When RuFe₃Li₂O₈ (space group Cc, monoclinic) is calculated with r2SCAN+U, the cell volume V (Z = 4) is 577.4 Å³ and the volume per atom is 10.31 Å³.

We ran DFT (PBE) on AlZnCuMn (space group P4mm, tetragonal) and found that its cell volume V (Z = 3) is 158.9 Å³.

We ran DFT (r2SCAN) on MoO2(TeO3) (space group Cc) and found that its cell volume V is 402.1 Å³, its number of atoms in the cell is 28 and its volume per atom is 14.36 Å³.

We ran SevenNet-0 (machine-learned potential) on Rb2TlCO3F (space group P21/m) and found that its cell volume V is 324.4 Å³ and its number of atoms in the cell is 16.

When PbFeCo₂ (space group Fm3̄m, cubic) is calculated with SevenNet-0 (machine-learned potential), the cell volume V is 224.5 Å³, the number of formula units Z is 4 and the volume per atom is 14.03 Å³.

When Ga₄In₂NP₄As (space group P1, triclinic) is calculated with hybrid DFT (HSE06), the cell volume V (Z = 1) is 246.8 Å³.

When RhBr3 (space group C2/m) is calculated with DFT (LDA), the cell volume V (16 atoms) is 389.7 Å³.

We ran DFT (r2SCAN) on NbCa₃O₆ (space group P2₁/c, monoclinic) and found that its cell volume V is 265.2 Å³ and its number of formula units Z is 2.

When Si₁₅AsF₆₄ (space group P4̄3m, cubic) is calculated with rev-vdW-DF2, the cell volume V is 1297 Å³ and the number of atoms in the cell is 80.

When PtTe (space group P63/mmc) is calculated with MACE-MPA-0 (machine-learned potential), the cell volume V (Z = 2) is 90.46 Å³.

We ran AM05 on WGe₅C₆ (space group C222, orthorhombic) and found that its cell volume V is 299.9 Å³, its number of atoms in the cell is 24 and its volume per atom is 12.50 Å³.

We ran DFT (PBE) on Pr2SnS5 (space group Pbam) and found that its cell volume V (Z = 2) is 361.6 Å³.

When Y₃Si₂ (space group P4/mbm, tetragonal) is calculated with HISS, the cell volume V is 237.7 Å³ and the number of atoms in the cell is 10.

We ran DFT (r2SCAN) on PtNiPd₄Ru₂Ge₄ (space group I4̄2m, tetragonal) and found that its cell volume V is 363.5 Å³, its number of formula units Z is 2 and its volume per atom is 15.15 Å³.

When AuCu3-type YIn3 (space group Pm-3m) is calculated with DFT (r2SCAN), the cell volume V (Z = 1) is 98.33 Å³.

When fluorite-type HgF₂ is calculated with MACE-MPA-0 (machine-learned potential), the cell volume V (Z = 4) is 182.3 Å³ and the volume per atom is 15.19 Å³.

When SbGaO₃ (space group Pm3̄m, cubic) is calculated with DFT (r2SCAN), the cell volume V (Z = 1) is 56.26 Å³.

When Mn₂Na₃SbO₆ (space group C2/m, monoclinic) is calculated with r2SCAN+U, the cell volume V is 280.8 Å³ and the number of atoms in the cell is 24.

When GaLiO₂ (space group I4₁/amd, tetragonal) is calculated with DFT (PBEsol), the cell volume V is 139.6 Å³, the number of atoms in the cell is 16 and the volume per atom is 8.723 Å³.

We ran DFT (r2SCAN) on NbNaO₃ (space group R3m, rhombohedral) and found that its cell volume V (hexagonal axes, Z = 3) is 186.8 Å³.

We ran PBE0 on orthorhombic LaFeO3 (space group Pnma) and found that its cell volume V (Z = 4) is 242.2 Å³ and its volume per atom is 12.11 Å³.

When LiLaSrSSe₂ (space group Cmcm, orthorhombic) is calculated with HISS+SOC, the cell volume V (Z = 4) is 622.3 Å³.

We ran DFT (r2SCAN) on Ga₄In₃SbAs₆ (space group R3m, rhombohedral) and found that its cell volume V (hexagonal axes, 42 atoms) is 1096 Å³.

We ran MACE-MPA-0 (machine-learned potential) on Bi₄CuPd₃Sr₂ (space group P4̄m2, tetragonal) and found that its cell volume V (Z = 1) is 259.4 Å³.